Calculated properties

Q: What does r²SCAN give for Ga3V4Ti2C3 [#15]?
A: The Ti-3d N(E_F) per eV per Ti atom is 0.52, the V-3d N(E_F) per eV per V atom is 0.87, the Ga-4s N(E_F) per eV per Ga atom is 0.007, the Ga-4p N(E_F) per eV per Ga atom is 0.13 and the C-2p N(E_F) per eV per C atom is 0.042.

Q: What does r²SCAN give for Cu2LaCa [#225]?
A: The Ca-3d N(E_F) per eV per Ca atom is 0.46, the La-5d N(E_F) per eV per La atom is 1.15, the La-4f N(E_F) per eV per La atom is 0.14 and the Cu-3d N(E_F) per eV per Cu atom is 0.083.

Q: What does r²SCAN give for SnAlMg4 [#123]?
A: The Al-3p N(E_F) per eV per Al atom is 1.16, the Sn-5s N(E_F) per eV per Sn atom is 0.012 and the Sn-5p N(E_F) per eV per Sn atom is 0.52.

Q: What does r²SCAN give for PtPd4CrP [#123]?
A: The Cr-3d N(E_F) per eV per Cr atom is 1.10, the Pd-4d N(E_F) per eV per Pd atom is 0.21, the Pt-5d N(E_F) per eV per Pt atom is 0.34 and the P-3p N(E_F) per eV per P atom is 0.23.

Task: estimate the r²SCAN result for Sn2Ti8Te [#12].
Answer: Ti-3d N(E_F) per eV per Ti atom 0.66, Sn-5s N(E_F) per eV per Sn atom 0.008, Sn-5p N(E_F) per eV per Sn atom 0.055, Te-5s N(E_F) per eV per Te atom 0.003 and Te-5p N(E_F) per eV per Te atom 0.025

Task: estimate the r²SCAN result for FeLaGe2 [#2].
Answer: La-5d N(E_F) per eV per La atom 0.36, La-4f N(E_F) per eV per La atom 0.069, Fe-3d N(E_F) per eV per Fe atom 0.74, Ge-4s N(E_F) per eV per Ge atom 0.028 and Ge-4p N(E_F) per eV per Ge atom 0.16

Q: What does r²SCAN give for Ag4AuGa3 [I4/mmm]?
A: The Ag-4d N(E_F) per eV per Ag atom is 0.059, the Au-5d N(E_F) per eV per Au atom is 0.091, the Ga-4s N(E_F) per eV per Ga atom is 0.15 and the Ga-4p N(E_F) per eV per Ga atom is 0.39.

Task: estimate the r²SCAN result for La5FeAg2 [Pbam].
Answer: La-5d N(E_F) per eV per La atom 0.90, La-4f N(E_F) per eV per La atom 0.088, Fe-3d N(E_F) per eV per Fe atom 0.31 and Ag-4d N(E_F) per eV per Ag atom 0.045

Q: What does r2SCAN+U give for titanium(II) oxide [#189]?
A: The Ti-3d N(E_F) per eV per Ti atom is 0.17 and the O-2p N(E_F) per eV per O atom is 0.024.

Task: estimate the r²SCAN result for In2RuNiLa6 [#148].
Answer: La-5d N(E_F) per eV per La atom 0.83, La-4f N(E_F) per eV per La atom 0.11, Ni-3d N(E_F) per eV per Ni atom 0.12, Ru-4d N(E_F) per eV per Ru atom 0.24, In-5s N(E_F) per eV per In atom 0.012 and In-5p N(E_F) per eV per In atom 0.67

Task: estimate the r²SCAN result for Ti3IrAl2N [Fd-3m].
Answer: Ti-3d N(E_F) per eV per Ti atom 0.70, Ir-5d N(E_F) per eV per Ir atom 0.36, Al-3p N(E_F) per eV per Al atom 0.31 and N-2p N(E_F) per eV per N atom 0.030

Q: What does r²SCAN give for Zn4Rh5Mo [#123]?
A: The Mo-4d N(E_F) per eV per Mo atom is 1.06, the Rh-4d N(E_F) per eV per Rh atom is 0.65 and the Zn-3d N(E_F) per eV per Zn atom is 0.019.

Task: estimate the r²SCAN result for Ni7Ti3 [#12].
Answer: Ti-3d N(E_F) per eV per Ti atom 0.80 and Ni-3d N(E_F) per eV per Ni atom 0.34

Q: What does r2SCAN+rVV10 give for Sn3Y8SbTe4 [#166]?
A: The Y-4d N(E_F) per eV per Y atom is 0.28, the Sn-5s N(E_F) per eV per Sn atom is 0.001, the Sn-5p N(E_F) per eV per Sn atom is 0.11, the Sb-5s N(E_F) per eV per Sb atom is 0.001, the Sb-5p N(E_F) per eV per Sb atom is 0.051 and the Te-5s N(E_F) per eV per Te atom is 0.001.

Q: What does r²SCAN give for Zn3Mg6Ba2 [#189]?
A: The Ba-5d N(E_F) per eV per Ba atom is 1.85 and the Zn-3d N(E_F) per eV per Zn atom is 0.006.

Q: What does r²SCAN give for ScNbNi14 [P4/mmm]?
A: The Sc-3d N(E_F) per eV per Sc atom is 0.21, the Nb-4d N(E_F) per eV per Nb atom is 0.43 and the Ni-3d N(E_F) per eV per Ni atom is 1.09.

Q: What does r²SCAN give for InAuHf4N2 [#187]?
A: The Hf-5d N(E_F) per eV per Hf atom is 0.45, the Au-5d N(E_F) per eV per Au atom is 0.10, the In-5s N(E_F) per eV per In atom is 0.015, the In-5p N(E_F) per eV per In atom is 0.13 and the N-2p N(E_F) per eV per N atom is 0.059.

Q: What does r²SCAN give for WNb2Ta3 [#11]?
A: The Ta-5d N(E_F) per eV per Ta atom is 1.01, the Nb-4d N(E_F) per eV per Nb atom is 0.98 and the W-5d N(E_F) per eV per W atom is 0.73.

Q: What does r2SCAN+U give for PtNi3Ag3O8 [#12]?
A: The Ag-4d N(E_F) per eV per Ag atom is 0.15, the Ni-3d N(E_F) per eV per Ni atom is 0.24, the Pt-5d N(E_F) per eV per Pt atom is 0.14 and the O-2p N(E_F) per eV per O atom is 0.25.

Q: What does r²SCAN give for Al2Ni2Y [#139]?
A: The Y-4d N(E_F) per eV per Y atom is 0.94, the Ni-3d N(E_F) per eV per Ni atom is 0.57 and the Al-3p N(E_F) per eV per Al atom is 0.57.

Q: What does r²SCAN give for Ti2Pd2Sn [Cmcm]?
A: The Ti-3d N(E_F) per eV per Ti atom is 0.80, the Pd-4d N(E_F) per eV per Pd atom is 0.18, the Sn-5s N(E_F) per eV per Sn atom is 0.023 and the Sn-5p N(E_F) per eV per Sn atom is 0.28.

Task: estimate the r²SCAN result for Zn2Fe5B2 [#64].
Answer: Fe-3d N(E_F) per eV per Fe atom 0.63, Zn-3d N(E_F) per eV per Zn atom 0.015 and B-2p N(E_F) per eV per B atom 0.14

Q: What does r²SCAN give for IrNi6Fe3 [#11]?
A: The Fe-3d N(E_F) per eV per Fe atom is 0.66, the Ni-3d N(E_F) per eV per Ni atom is 0.54 and the Ir-5d N(E_F) per eV per Ir atom is 0.65.

Task: estimate the r²SCAN result for Ga3CuSr [#63].
Answer: Sr-4d N(E_F) per eV per Sr atom 0.36, Cu-3d N(E_F) per eV per Cu atom 0.098, Ga-4s N(E_F) per eV per Ga atom 0.053 and Ga-4p N(E_F) per eV per Ga atom 0.32